Simulation summary

formula, symmetry, functional, result
Ba1 Pd5, "F-43m, cubic", PBEsol, cell volume V 435.5 Å³; number of atoms in the cell 24
In4Sb3N, P-43m, PBE, cell volume V (Z = 1) 242.0 Å³